Calculated properties

Calculations on rhombohedral SrThAs2 (R-3m) with r²SCAN+rVV10 yield a unit-cell volume (hexagonal axes, Z = 3) of 351.6 Å³.
Calculations on trigonal Se (P3221) with r²SCAN+D4 (remark: doubtful: it relaxed to a cell whose proportions differ from the given one's by over 8%) yield a unit cell volume of 81.96 Å³ and a number of atoms in the cell of 3.
With GGA-PBEsol, we obtain for trigonal CoZnTe2 (P-3m1) a volume of the unit cell (4 atoms) of 78.54 Å³.
With HSEsol, we obtain for Rb3PS4 (Pnma) a volume of the unit cell (Z = 4) of 931.5 Å³.
With LDA, we obtain for hcp Co (P63/mmc) a cell volume of 20.07 Å³ and a number of atoms in the cell of 2.
With GGA-PBE, we obtain for tetragonal AgPaO3 (I41/amd) a unit-cell volume (40 atoms) of 693.6 Å³ and a volume per atom of 17.34 Å³.
With HSE, we obtain for Ga4P2AsSb (P3m1) a unit-cell volume (8 atoms) of 183.6 Å³ and a volume per atom of 22.95 Å³.
Calculations on CeMnSi (P4/nmm) with r²SCAN yield a unit cell volume (Z = 2) of 125.9 Å³.
With HSE, we obtain for monoclinic Ba2ErBiO6 (C2/m) a conventional cell volume (20 atoms) of 310.4 Å³.
Calculations on Pt2AgP (Cmcm) with r²SCAN yield a volume of the conventional unit cell (16 atoms) of 284.3 Å³.
Calculations on hexagonal indium antimonide (P-6m2) with LDA yield a cell volume of 50.46 Å³ and a number of formula units Z of 1.
Calculations on monoclinic MgZnGeSe2S2 (C2) with r²SCAN yield a conventional cell volume of 328.2 Å³ and a number of atoms in the cell of 14.
Calculations on rock-salt LaP (Fm-3m) with RPBE yield a conventional cell volume (Z = 4) of 226.6 Å³.
With r²SCAN, we obtain for V6SnGe (Pm-3) a unit cell volume of 113.7 Å³ and a number of atoms in the cell of 8.
With r²SCAN, we obtain for rhombohedral Tl2Ga2AlAs5 (R3m) a cell volume (hexagonal axes, 30 atoms) of 772.7 Å³ and a volume per atom of 25.76 Å³.
With GGA-PBEsol, we obtain for monoclinic CaVAsO6 (Cm) a unit-cell volume (Z = 2) of 260.3 Å³.
With r²SCANh, we obtain for cubic Sr15PbGe16O48 (Fm-3m) a cell volume V of 3491 Å³ and a number of atoms in the cell of 320.
With SCAN, we obtain for Bi2Ge3O9 (P63/m) a volume of the conventional unit cell of 418.0 Å³ and a number of formula units Z of 2.
Calculations on PbMgSe2 (P63mc) with PET-OMAD-S (machine-learned potential) yield a volume of the unit cell of 253.6 Å³ and a number of formula units Z of 2.
With GGA-PBEsol, we obtain for trigonal In2CuAu3Sn3 (P3m1) a unit-cell volume (Z = 1) of 202.5 Å³.
With GGA-PBEsol, we obtain for tetragonal pentamolybdenum trisilicide a volume of the conventional unit cell (Z = 4) of 454.7 Å³.
With AM05, we obtain for tetragonal RuAl7 (P4/mmm) a cell volume (8 atoms) of 120.7 Å³.
Calculations on monoclinic ordered Mo0.5W0.5S1.5Se0.5 (Pm) with rVV10 yield a conventional cell volume of 115.4 Å³ and a number of atoms in the cell of 6.
With MACE-MPA-0 (machine-learned potential), we obtain for LaYTi2O6 (P-3m1) a volume of the conventional unit cell (10 atoms) of 135.5 Å³.